Calculated properties

At the r²SCAN level, Ag$_7$Ge (No. 225) shows a perceptual lightness L* of 92, a CIELAB a* of 1, a CIE b* of 4 and a chroma C* of 4.